NiSeO3 (Pnma)
functional: DFT (r2SCAN)
calculated density: 5.66 g/cm^3
cohesive energy of the solid: 4.12 eV/atom

IKO (Cmcm, No. 63)
functional: r²SCAN+rVV10
calculated density: 4.19 g/cm^3
E$_{compound}$ − E$_{competing}$ phases: 256 meV per atom
cohesive energy of the solid: 2.82 eV/atom